Crystal  Space group  Method  Result
cubic palladium disulfide  -  PET-OMat-S (machine-learned potential)  volume of the unit cell 210.7 Å³; number of atoms in the cell 12; volume per atom 17.56 Å³
orthorhombic Ag3Ga5  Pmm2  DFT (r2SCAN)  unit cell volume 138.4 Å³; number of atoms in the cell 8; volume per atom 17.30 Å³
tetragonal TiFePd6  P4/mmm  r2SCAN+rVV10  volume of the conventional unit cell 115.4 Å³; number of formula units Z 1
trigonal NaScS2  P3m1  MACE-MPA-0 (machine-learned potential)  cell volume V 165.1 Å³; number of atoms in the cell 8